First-principles data

## ZnNiPdF6 (space group No. 163)
r²SCAN+U results
C11: 164 GPa
C12: 94.9 GPa
C13: 85.3 GPa
C33: 104 GPa
C44: 49.5 GPa
C15: 9.9 GPa

## La2YB10O19 (space group No. 5)
DFT-PBEsol results
C11: 259 GPa
C12: 83.5 GPa
C13: 89.7 GPa
C22: 256 GPa
C23: 66.7 GPa
C33: 282 GPa

## ZrCrAl6 (space group No. 123)
DFT-r2SCAN results
C11: 194 GPa
C12: 74.4 GPa
C13: 47.9 GPa
C33: 219 GPa
C44: 97.1 GPa
C66: 121 GPa

## Ba2ZnIn3 (space group No. 8)
DFT-r2SCAN results
C11: 65.0 GPa
C12: 18.1 GPa
C13: 14.4 GPa
C22: 70.0 GPa
C23: 21.1 GPa
C33: 65.1 GPa

## Mg4Mo2O9 (space group No. 15)
r²SCAN+U results
C46: 2.3 GPa

## Ni4CuAl5 (space group No. 123)
DFT-r2SCAN results
C11: 224 GPa
C12: 142 GPa
C13: 141 GPa
C33: 218 GPa
C44: 129 GPa
C66: 130 GPa

## Ho2Au (space group No. 62)
DFT-r2SCAN results
C44: 35.8 GPa
C55: 12.8 GPa
C66: 34.9 GPa

## Ac(HF)(BF4)2F (space group No. 11)
DFT-r2SCAN results
C11: 39.8 GPa
C12: 21.4 GPa
C13: 22.5 GPa
C22: 60.4 GPa
C23: 31.9 GPa
C33: 38.4 GPa

## VAuAl (space group No. 129)
DFT-r2SCAN results
C11: 153 GPa
C12: 94.9 GPa
C13: 97.5 GPa
C33: 203 GPa
C44: 62.3 GPa
C66: 84.0 GPa

## MnGaIrO6 (space group No. 15)
r²SCAN+U results
C46: -2.8 GPa

## Ba2SrBiO6 (space group P21/c)
DFT-r2SCAN results
C11: 145 GPa
C12: 81.4 GPa
C13: 62.7 GPa
C22: 127 GPa
C23: 53.5 GPa
C33: 153 GPa

## Ta4GaSi (space group No. 124)
DFT-r2SCAN results
C11: 345 GPa
C12: 163 GPa
C13: 137 GPa
C33: 359 GPa
C44: 156 GPa
C66: 137 GPa

## NaAuI6 (space group P-1)
r²SCAN+rVV10 results
C45: 0.6 GPa
C46: -1.3 GPa
C56: 5.6 GPa

## Y5RuRh4 (space group No. 123)
DFT-r2SCAN results
C11: 182 GPa
C12: 90.4 GPa
C13: 80.8 GPa
C33: 191 GPa
C44: 38.6 GPa
C66: 39.6 GPa

## Y3MgAg (space group No. 63)
DFT-r2SCAN results
C44: 35.4 GPa
C55: 20.7 GPa
C66: 33.4 GPa

## Sr2Pd2In (space group No. 15)
DFT-r2SCAN results
C46: 3.8 GPa